Simulation summary

FrNaIn2Bi2 in P-3m1
functional: r2SCAN+rVV10
ΔEf: -0.4 eV atom⁻¹

Ir₂Si in Pnma, orthorhombic
functional: r²SCAN
shear elastic modulus: 118 GPa
E-modulus: 314 GPa

As₂Te₂S in R-3m, rhombohedral
functional: r2SCAN+rVV10 shifted to the HSE06 gap
static refractive index n(0): 5.38
ε∞: 29.0
refractive index n (λ = 589 nm): 5.99
Δn(λ → ∞): 0.885
birefringence at 589 nm: 0.911
photon energy hν at the 1 per micron onset of direct absorption: 1.18 eV

MgAu5Ge in P4/mmm
functional: r²SCAN
bandgap calculated with spin–orbit coupling (SOC): 0.00 eV

Cu₂MgSiSeTe₃ in Cm, monoclinic
functional: PET-MAD-S 1.6+D3(BJ) (machine-learned potential)
remark: without LO-TO splitting
ω_max(Γ): 374 cm-1

Rh₂FeGe, (100)-oriented film, approximately 8 Å thick, indexed in the ordered unit cell, with Ru on the outermost Fe sites
functional: GGA-PBEsol
net magnetic moment μ: 0.6 μB/atom

Zn₂Rh₃Mg₃B in P-62m, hexagonal
functional: r²SCAN
volume-normalised absorption cross-section of a small spherical particle in water over 400–700 nm: 12 μm²/μm³
volume-normalised absorption cross-section of a small spherical particle in water over 700–1350 nm: 5.4 μm²/μm³

PtCaO₃ in P6₃22, hexagonal
functional: G0W0+BSE
optical gap (lowest bright exciton): 3.743 eV

Au₂Mo₃ in I4/mmm, tetragonal
functional: HISS+SOC
theoretical bandgap energy: 0.0 eV

ZnLi₁₀P₄S₁₆ in P1, triclinic
functional: r²SCAN
VB1–VB2 splitting: 0.07 eV

Zn₂GeSiN₄ in I-42m, tetragonal
functional: HSE06
me*: 0.28 mₑ

InAgZr₆ in Pm-3, cubic
functional: r²SCAN
shear elastic modulus: 53.6 GPa
E-modulus: 137 GPa
Poisson's ratio: 0.28
D_calc: 7.33 g/cm³
bulk modulus B: 103 GPa
universal elastic anisotropy (AU): 0.34

hexagonal molybdenum ditelluride (0001)/MgSe₂(110) stack
functional: r2SCAN+rVV10
work of separation per unit area: 0.32 J m⁻²
shortest interatomic distance across the interface: 2.89 angstrom
potential step due to the interface dipole: -0.36 eV

InP, Sn(In)–Zn(In) center
functional: HSE06
remark: shallow levels aren't counted
only stable charge state: 0 e

Cd3Hg2S5 in Imm2, +0.75% biaxial strain in the (001) plane
functional: r²SCAN
mean atomic volume: 26 A^3/atom

Pd9InGa2 in P4/mmm
functional: r²SCAN
shear elastic modulus: 38.8 GPa
E-modulus: 108 GPa
Poisson's ratio: 0.39
D_calc: 11.1 g/cm³
bulk modulus B: 171 GPa
universal elastic anisotropy (AU): 3.2

Mn₂Ti₃SnP₆O₂₄ in R3, rhombohedral
functional: r2SCAN+U shifted to the HSE06 gap
theoretical absorption onset relative to the band gap: 0.04 eV
photon energy hν at the 10 per micron onset of direct absorption: 1.62 eV
linear absorption coefficient (direct transitions, 589 nm): 0.00 per μm
limiting efficiency of a 0.5-micrometre-thick solar cell based on the direct absorption spectrum: 8.2 %

Li₂NaBrI₂ in I4/mmm, tetragonal
functional: HSE06
mean atomic volume: 27 A^3/atom

WMnYKO₆ in P2₁, monoclinic, (001) slab
functional: r2SCAN+U
VBM depth below vacuum: 2.9 eV

In₂Mg₇La₃ in R-3m, rhombohedral
functional: r²SCAN
occupation n_5p per In atom: 2.9
band center ε_5p − EF of occupied In states: -2.21 eV

TiZrTe₄ in P2/m, monoclinic, shear strain of +1.8% between the [010] and [100] directions
functional: r2SCAN+D3(BJ)
⟨dNN⟩: 2.803 angstrom
shortest Ti nearest-neighbour distance: 2.783 angstrom
largest Ti–ligand distance in the first coordination shell: 2.798 angstrom

AlCuAgIr in F-43m, cubic
functional: PET-OMat-S (machine-learned potential)
lowest optical phonon frequency at Γ (imaginary shown as negative): 126.3 cm-1

Ga4SiO8 in C2/m, N on O's site, site 4i at 0.35 0 0.54
functional: r2SCAN with HSE06 band edges
zero-phonon line (ZPL) for electron capture at q = 0: 2.91 eV
structural relaxation energy after a defect of charge 0 captures an electron: 1.37 eV
mean phonon energy of the q → q − 1 electron-capture transition with q = 0: 56 meV
S (Huang–Rhys, lower bound) for e⁻ capture at q = 0: 24.4
classical barrier for nonradiative electron capture in the 0 charge state: 0.44 eV
peak emission energy Eem for electron capture at charge 0 (if radiative): 1.54 eV

Ga₂Zn₃CdAg₂S₈ in P1, triclinic, holes
functional: r2SCAN+SOC
Seebeck coefficient (1e+18 cm⁻³ doping, 300 K): 566 μV K⁻¹
Seebeck coefficient (1e+19 cm⁻³ doping, 300 K): 371 μV K⁻¹
Seebeck coefficient (1e+20 cm⁻³ doping, 300 K): 197 μV K⁻¹
Seebeck coefficient (1e+21 cm⁻³ doping, 300 K): 80 μV K⁻¹